DFT results

| formula | space group | method | result |
|---|---|---|---|
| trigonal ScKSSe | P3m1 | WC | unit-cell volume (Z = 1) 104.9 Å³ |
| monoclinic TiPbGeO₅ | C2/c | DFT-HSE06 | volume of the conventional unit cell (32 atoms) 416.3 Å³ |
| monoclinic Pu₃LaCs₂O₁₂ | C2/m | r²SCAN+U | unit cell volume 657.0 Å³; number of formula units Z 2 |
| tetragonal Zn₃SrSi | I4mm | DFT-PBEsol | unit cell volume (Z = 2) 187.3 Å³ |
| rhombohedral Nb₂LiNaO₆ | R3 | AM05 | unit cell volume (hexagonal axes) 344.9 Å³; number of formula units Z 3 |
| hexagonal SnSc₂MgO₆ | P6̄m2 | DFT-PBEsol | unit cell volume 119.2 Å³; number of formula units Z 1 |
| hexagonal Mn | P6/mmm | PET-OMat-S (machine-learned potential) | cell volume (3 atoms) 32.32 Å³; volume per atom 10.77 Å³ |
| rhombohedral ZnMgTe₂ | R3̄m | CHGNet 0.3.0 (machine-learned potential) | unit cell volume (hexagonal axes) 306.0 Å³; number of formula units Z 3 |